Calculated properties

We ran r2SCAN on BeSiO3 [Ibam, #72] and found that its unit cell volume is 420.8 Å³ and its number of formula units Z is 8.

When NaAgCo2O4 (sodium silver cobalt oxide) [P-3m1, #164] is calculated with r2SCAN+U, the cell volume V (8 atoms) is 80.88 Å³ and the volume per atom is 10.11 Å³.

When Sc2HfTe3 (scandium hafnium telluride) [R-3, #148] is calculated with r2SCAN, the cell volume V (hexagonal axes, 36 atoms) is 890.3 Å³.

When Na2YScSe4 [R-3m] is calculated with r2SCAN, the unit cell volume (hexagonal axes, 24 atoms) is 583.0 Å³.

We ran r2SCAN+rVV10 on radium telluride [Fm-3m, #225] and found that its volume of the unit cell (8 atoms) is 375.4 Å³ and its volume per atom is 46.93 Å³.

When Al2GaP3 (aluminum gallium phosphide) [R3, #146] is calculated with r2SCAN, the cell volume V (hexagonal axes) is 737.1 Å³ and the number of atoms in the cell is 36.

We ran r2SCAN on the La-Al-Sn compound La2Al2Sn3 [C2/m, #12] and found that its volume of the conventional unit cell is 785.4 Å³, its number of formula units Z is 4 and its volume per atom is 28.05 Å³.

When NbRuRhPt [Pmmm] is calculated with HSE06, the unit-cell volume (4 atoms) is 58.14 Å³.

When magnesium sulfide [P63mc, #186] is calculated with MACE-MPA-0 (machine-learned potential), the cell volume V (Z = 6) is 278.6 Å³.

We ran r2SCAN on Co2Pd2Pt [Cmcm] and found that its unit cell volume (20 atoms) is 272.4 Å³.

When C7H3O2N2Cl [P-1, #2] is calculated with r2SCAN+rVV10, the cell volume is 358.5 Å³ and the number of atoms in the cell is 30.

When Nb4GeSn3 [P-43m] is calculated with PBEsol, the cell volume V is 228.6 Å³ and the number of formula units Z is 1.

When the In-Cu-Ni-Sn compound InCuNiSn [Pmn21, #31] is calculated with LDA, the conventional cell volume (Z = 2) is 129.4 Å³.

When the Ru-Pt compound RuPt [P4/mmm, #123] is calculated with PBE, the unit cell volume is 29.38 Å³ and the number of formula units Z is 1.

When LaNi4Ge (lanthanum nickel germanide) [Cmmm, #65] is calculated with PBEsol, the unit cell volume (Z = 2) is 171.0 Å³.

When Ta4Al3Ru [Im-3m] is calculated with PET-OMat-S (machine-learned potential), the unit cell volume is 265.3 Å³ and the number of formula units Z is 2.

We ran r2SCAN on Ta2Sn2C (tantalum tin carbide) [P-3m1, #164] and found that its unit cell volume (Z = 1) is 95.05 Å³.

We ran optB88-vdW on TiPtSe4 (titanium platinum selenide) [P-3m1, #164] and found that its conventional cell volume is 136.4 Å³ and its number of atoms in the cell is 6.

When Be3ZnSeTe3 [Pm] is calculated with PBEsol, the cell volume is 177.0 Å³, the number of atoms in the cell is 8 and the volume per atom is 22.13 Å³.

We ran r2SCAN on Ag2HgSiSe2S2 [C2, #5] and found that its volume of the conventional unit cell is 381.9 Å³ and its number of formula units Z is 2.

When NaO [P-62m] is calculated with PET-OMat-S (machine-learned potential), the unit cell volume is 154.0 Å³ and the number of atoms in the cell is 12.

When Sn2Si3GeN8 [Pm, #6] is calculated with PBEsol, the cell volume (14 atoms) is 174.1 Å³.

When K2UGeO6 [P42/m, #84] is calculated with r2SCAN+rVV10, the conventional cell volume (20 atoms) is 319.4 Å³.

We ran r2SCAN on K2Na8Ba2O7 (potassium sodium barium oxide) [P-3m1, #164] and found that its unit cell volume (19 atoms) is 318.1 Å³.